[r²SCAN+rVV10] C6H3ClN2O5 in P21: occupation n_2p per N atom = 1.8, VBM-referenced center of mass of the occupied N 2p partial DOS = -8.16 eV, occupation n_3p per Cl atom = 5.0, VBM-referenced center of mass of the occupied Cl 3p partial DOS = -2.99 eV
[r²SCAN+rVV10] ZrH2Cl3 in P63/mmc: occupation n_4d per Zr atom = 2.4, band center ε_4d − EF of occupied Zr states = -4.84 eV, occupation n_1s per H atom = 1.0, band center ε_1s − EF of occupied H states = -7.10 eV, occupation n_3p per Cl atom = 5.3, band center ε_3p − EF of occupied Cl states = -5.74 eV